Calculated properties

Calculations on a vanadium vacancy defect (Va_V) in gallium vanadate (space group #63) (growth conditions giving the lowest defect formation energy) with r²SCAN with HSE06 band edges (remark: further charges may be stable) yield a defect formation energy of the +3 charge state for E_F at the valence band edge of 3.08 eV, a defect formation energy of the +2 charge state for E_F at the valence band edge of 2.52 eV, a defect formation energy of the +1 charge state for E_F at the valence band edge of 3.72 eV, a defect formation energy of the 0 charge state for E_F at the valence band edge of 6.29 eV, a defect formation energy of the -1 charge state for E_F at the valence band edge of 8.84 eV and a defect formation energy of the -2 charge state for E_F at the valence band edge of 11.84 eV.
With r²SCAN with HSE06 band edges, we obtain for an oxygen dopant on an arsenic site (O_As) in As2 Ca1 Mg2 (space group #164) (growth conditions giving the lowest defect formation energy) a defect formation energy of the +1 charge state for E_F at the valence band edge of 0.74 eV, a defect formation energy of the 0 charge state for E_F at the valence band edge of 2.18 eV and a defect formation energy of the -1 charge state for E_F at the valence band edge of 4.08 eV.
With r²SCAN with HSE06 band edges, we obtain for a fluorine dopant on a sulfur site (F_S) in O7 S3 Si2 Y4 (space group #141) (4a site (0, 0.75, 0.12), most favorable growth conditions for the defect) a defect formation energy of the +1 charge state for E_F at the valence band edge of -1.85 eV and a defect formation energy of the 0 charge state for E_F at the valence band edge of 1.62 eV.
Calculations on interstitial H in SrZr4(PO4)6 (space group R-3) (in the growth that favours it most) with r²SCAN with HSE06 band edges yield a defect formation energy of the +1 charge state for E_F at the valence band edge of -2.23 eV, a defect formation energy of the 0 charge state for E_F at the valence band edge of 3.12 eV and a defect formation energy of the -1 charge state for E_F at the valence band edge of 7.03 eV.
With r²SCAN with HSE06 band edges, we obtain for a promethium dopant on a calcium site (Pm_Ca) in Ca1 Ge4 O9 (space group #5) (growth conditions giving the lowest defect formation energy) a defect formation energy of the +1 charge state for E_F at the valence band edge of -3.53 eV and a defect formation energy of the -1 charge state for E_F at the valence band edge of 5.86 eV.
With r²SCAN+rVV10 with HSE06 band edges, we obtain for a praseodymium dopant on a tin site (Pr_Sn) in Ge1 S3 Sn1 (space group #14) (growth conditions giving the lowest defect formation energy) (remark: further charges may be stable) a defect formation energy of the +1 charge state for E_F at the valence band edge of -0.21 eV, a defect formation energy of the 0 charge state for E_F at the valence band edge of 1.24 eV, a defect formation energy of the -1 charge state for E_F at the valence band edge of 2.11 eV and a defect formation energy of the -2 charge state for E_F at the valence band edge of 3.35 eV.
With r²SCAN with HSE06 band edges, we obtain for La on Hg's site in wurtzite-stannite Cu2HgGeS4 (space group Pmn21) (in the growth that favours it most) a defect formation energy of the +1 charge state for E_F at the valence band edge of 0.78 eV, a defect formation energy of the 0 charge state for E_F at the valence band edge of 1.96 eV and a defect formation energy of the -1 charge state for E_F at the valence band edge of 3.77 eV.
With r²SCAN+rVV10 with HSE06 band edges, we obtain for a titanium vacancy defect (v_Ti) in 1T-titanium disulfide (growth conditions giving the lowest defect formation energy) a defect formation energy of the +2 charge state for E_F at the valence band edge of 2.12 eV, a defect formation energy of the +1 charge state for E_F at the valence band edge of 2.67 eV, a defect formation energy of the 0 charge state for E_F at the valence band edge of 2.01 eV, a defect formation energy of the -1 charge state for E_F at the valence band edge of 2.90 eV and a defect formation energy of the -3 charge state for E_F at the valence band edge of 4.25 eV.